Computed values

- Ta5Mn4Fe in P4/mmm, at 16 GPa: PBEsol optical reflectivity at a wavelength of 589 nm 60.86 %, RI at 589 nm 5.290, 589 nm extinction coefficient 3.808, RI at 193 nm 1.378, 193 nm extinction coefficient 3.270
- titanium vanadium carbide Ti5VC6 in C2/m, No. 12: PBEsol optical reflectivity at a wavelength of 589 nm 49.26 %, RI at 589 nm 4.241, 589 nm extinction coefficient 2.443, RI at 193 nm 1.676, 193 nm extinction coefficient 2.250
- Ru6Al4SiGe in C2/m: r2SCAN optical reflectivity at a wavelength of 589 nm 24.75 %, RI at 589 nm 2.303, 589 nm extinction coefficient 1.154, RI at 193 nm 2.579, 193 nm extinction coefficient 1.149
- CoSnTe in P21/c, on the lattice of RhSnTe: PBEsol optical reflectivity at a wavelength of 589 nm 55.05 %, RI at 589 nm 4.242, 589 nm extinction coefficient 3.204, RI at 193 nm 0.961, 193 nm extinction coefficient 2.095